DFT results

Ti2PdPtCu2In2 in P-4m2 by r2SCAN meta-GGA -> size of the Pd NMR quadrupolar coupling CQ 3.03 MHz, highest pure quadrupole resonance frequency of palladium 0.908 MHz, zz component of the In electric-field-gradient tensor in its principal axis system -0.25 ×10²¹ V/m², size of the In NMR quadrupolar coupling CQ 4.73 MHz, highest pure quadrupole resonance frequency of indium 0.784 MHz
LuCr4Al8 in I4/mmm by r2SCAN meta-GGA -> size of the Cr NMR quadrupolar coupling CQ 12.1 MHz, highest pure quadrupole resonance frequency of chromium 6.05 MHz